Computed values

compound  symmetry  method  result
ZnS2O6·6H2O  P-1  r²SCAN+rVV10  electron mass in a direction 4° away from the perpendicular to the b–c plane 0.70 mₑ; effective mass of electrons (14° from the normal to the a–c plane) 0.74 mₑ; effective mass of electrons at an angle of 10° to the crystallographic c axis 2.5 mₑ
LiPtBr4  P21/c  r²SCAN+rVV10  electron effective mass along b 3.9 mₑ; electron effective mass along a 13 mₑ; conduction-band effective mass normal to the (001) plane 36 mₑ
RaCeAs2  R-3m  r²SCAN+rVV10  in-plane (ab) electron effective mass 32 mₑ; electron mass parallel to the c-axis 27 mₑ
Hg2OCl  C2/c  r²SCAN+rVV10  effective mass of electrons at an angle of 8° to the crystallographic c axis 0.43 mₑ; electron mass in a direction 8° away from the perpendicular to the b–c plane 0.63 mₑ; electron effective mass along b 3.6 mₑ
BaMg2Cl6  P-31m  r²SCAN+rVV10  in-plane (ab) electron effective mass 0.46 mₑ; electron mass parallel to the c-axis 0.44 mₑ
Ag3InAl2Se6  I-4  r²SCAN+rVV10  in-plane (ab) electron effective mass 0.16 mₑ; electron mass parallel to the c-axis 0.15 mₑ
MnIn6Cl8  R-3  r²SCAN+U+rVV10  in-plane (ab) electron effective mass 1.9 mₑ; electron mass parallel to the c-axis 1.2 mₑ
MnAlSiO5  Pnnm  r²SCAN+U  electron mass parallel to the c-axis 1.6 mₑ; electron effective mass along b 16 mₑ; electron effective mass along a 17 mₑ
Li3Y3ZrSe8  R-3m  r2SCAN meta-GGA  in-plane (ab) electron effective mass 0.57 mₑ; electron mass parallel to the c-axis 1.3 mₑ
KMoCl6  Cm  r²SCAN+U+rVV10  effective mass of electrons at an angle of 4° to the normal of the ab plane 1.4 mₑ; electron effective mass along b 1.7 mₑ; electron m* at 4° relative to the a axis 1.8 mₑ
Sr(BrO3)2·H2O  C2/c  r2SCAN meta-GGA  effective mass of electrons at an angle of 8° to the crystallographic c axis 0.73 mₑ; electron mass in a direction 8° away from the perpendicular to the b–c plane 1.3 mₑ; electron effective mass along b 16 mₑ
CsCd5Cl11  C2/m  r²SCAN+rVV10  m_e* along [101] 0.41 mₑ; electron effective mass along b 0.45 mₑ; electron effective mass at 18° from [10−1] 0.49 mₑ